## C₁₆H₂₀ClNO₂ [P1̄, #2]
HSE06 results
computed least direct gap: 4.58 eV
computed band gap with spin-orbit coupling: 4.56 eV

## Ti6NbIn [Pm-3]
r2SCAN results
nearest neighbours (Ti–Ti): 2.60 Å
nearest neighbours (Ti–Nb): 2.92 Å
nearest neighbours (Ti–In): 2.93 Å

## BaSr2Cu3O6 [P6/mmm], double counting: following, kelvin: 600
r2SCAN+DMFT at 600 K results
magnetic ions' share of the states at the poorer edge of the gap by DMFT, taken as 0 if there is no gap or a wide band sets it: 0.00 %

## Te₂O₃F₂ [P1̄, #2], F-on-O antisite (F_O), site 2i at 0.14 0.68 0.07
r2SCAN+rVV10 with HSE06 band edges results
remark: further charges may be stable
zero phonon line (hole capture at charge -1): 3.23 eV
relaxation energy (hole capture at charge -1): 1.76 eV
mean phonon energy (hole capture at charge -1): 35 meV
lower bound on the Huang Rhys factor (hole capture at charge -1): 50.3
classical barrier to nonradiative capture (hole capture at charge -1): 0.31 eV
emission peak if radiative (hole capture at charge -1): 1.47 eV

## KNaMg2Sb2 [P4mm], 121Sb Mössbauer spectrum
r2SCAN+rVV10 results
mean isomer shift against InSb: 1.17 mm/s

## BaCu₂Al₅ [Immm, #71]
r2SCAN results
interband ε2 (3 eV): 19
interband ε2 (5 eV): 4.3

## Cd₅SSeTe₃ [R3m, #160]
HSE06 results
lattice constant a: 4.485 Å
lattice constant c: 55.02 Å
density: 5.489 g/cm³
mean distance to the nearest neighbour: 2.709 Å
shortest distance from Te to its first shell of neighbours: 2.797 Å
longest distance from Te to its first shell of neighbours: 2.837 Å

## Y₃TaN₄ [Cmmm, #65]
PET-OMAD-S (machine-learned potential) results
lowest optical phonon at the zone centre (negative if imaginary): 112.0 cm⁻¹

## Pb₂ScBiO₆ [Fm3̄m, #225], on the lattice of Pb2ScNbO6
LDA results
hole mass (harmonic mean over directions): 0.540 m_e

## La₆CuAg [I4/mmm, #139]
r2SCAN results
resistivity times mean free path along worst axis: 111 ×10⁻¹⁶ Ω m²

## MgCuAu₄ [C2/m, #12]
r2SCAN results
volume: 16.5 Å³ per atom

## CaLaNi2In4 [Amm2]
r2SCAN results
interband ε2 (0.5 eV): 70
interband ε2 (0.75 eV): 42
interband ε2 (1 eV): 26
interband ε2 (1.25 eV): 22
interband ε2 (1.5 eV): 23
interband ε2 (2 eV): 21

## C₁₂H₂₈Cl₂CuN₄O₁₀ [P1̄, #2]
r2SCAN+rVV10 results
mean Bader basin volume (N): 12.0 Å³
mean Bader basin volume (H): 5.0 Å³
mean Bader basin volume (Cu): 12.0 Å³
mean Bader basin volume (C): 7.1 Å³
mean Bader basin volume (O): 15.8 Å³
mean Bader basin volume (Cl): 5.3 Å³

## CsSnFBr₂ [P2₁/m, #11], at 6 GPa
HSE03+SOC results
volume: 26.0 Å³ per atom

## Sc₃VPt₁₂ [P4/mmm, #123]
r2SCAN results
magnetic moment: 0.00 μB per atom

## CuCd₂AlSe₄ [I4̄2m, #121]
r2SCAN results
magnetic moment: 0.00 μB per atom

## CaI₂ [P3̄m1, #164]
vdW-DF2 results
lattice constant a: 4.601 Å
lattice constant c: 7.140 Å
observed: a = 4.489, c = 6.964 Å (hexagonal)

## AgCd2InS4 [I-42m], Li on Cd's site
r2SCAN+rVV10 with HSE06 band edges results
transition level above valence band (0/-1): 0.10 eV
transition level below conduction band (0/-1): 1.66 eV

## Bi₂Se₂S [Pnma, #62], Se-on-S antisite (Se_S), in the growth that favours it most
r2SCAN+rVV10 with HSE06 band edges results
remark: further charges may be stable
formation energy with Fermi level at valence band top (charge +2): -0.45 eV
formation energy with Fermi level at valence band top (charge 0): 0.03 eV

## AuCuIn₄ [P4/mmm, #123]
PET-MAD-S 1.6 (machine-learned potential) results
remark: without LO-TO splitting
highest zone-center phonon: 152 cm⁻¹

## ZrAu [P4/nmm, #129]
r2SCAN results
interband ε2 (0.5 eV): 5.3
interband ε2 (0.75 eV): 13
interband ε2 (1 eV): 26
interband ε2 (1.25 eV): 28
interband ε2 (1.5 eV): 24
interband ε2 (2 eV): 23

## Zr₂BN [Cmcm, #63], (0 0 1) surface, 9.5 Å film
PET-OMat-S (machine-learned potential) results
surface energy: 2.30 J/m²

## YPt9In2 [P4/mmm]
r2SCAN results
bulk modulus: 207 GPa

## ordered Hf₂.₅Zr₂.₅Ga₃ [Amm2, #38], (1 0 0) surface
r2SCAN results
remark: on the ZrGa side of (100), with the saddle 0.25 eV below the gas
barrier to splitting gaseous H2 in r2SCAN: 0 eV

## alpha-quartz GeO2 [P3121], Y on Ge's site next to a vacancy of O
HSE06 results
remark: the host may rearrange around Y_Ge–v_O(-1)
net spin moment (charge -1): 0 μB

## P4̄m2 InGaSb₂(100) [zincblende (110)] with a R3̄c LaAlO₃(101̄4) overlayer
r2SCAN+rVV10 results
work of separation: 0.75 J/m²
shortest distance across: 1.93 Å
interface dipole: -1.01 eV

## Sc₄SbTe₃ [I4/mmm, #139]
r2SCAN+D4, from the Fermi surface results
mean plasma frequency: 4.04 eV

## KBaHgBi [F4̄3m, #216]
PBEsol results
formation energy: -0.63 eV per atom

## SI₂O₆ [C2/c, #15]
r2SCAN+rVV10 results
hole mass (at 5° from c): 1.3 m_e
hole mass (along b): 1.6 m_e
hole mass (at 5° from the normal to the bc plane): 2.5 m_e

## VIrAl₂ [P4/mmm, #123]
r2SCAN results
field gradient Vzz (V): 2.60 ×10²¹ V/m²
field gradient's asymmetry (V): 0.00
quadrupole coupling size (V): 3.27 MHz
highest NQR line (V): 0.700 MHz
field gradient Vzz (Al): -0.54 ×10²¹ V/m²
field gradient's asymmetry (Al): 0.00

## thiourea (CH₄N₂S) phase VI, at 4 GPa
r2SCAN+D3(BJ)-ATM results
hole mass (harmonic mean over directions): 1.552 m_e

## Sc₆As₃SeS₂ [C2/m, #12]
r2SCAN results
electrons per atom (filled shells, Se 4p): 4.8
band centre from the Fermi level (filled shells, Se 4p): -5.01 eV
electrons per atom (filled shells, S 3p): 4.8
band centre from the Fermi level (filled shells, S 3p): -5.36 eV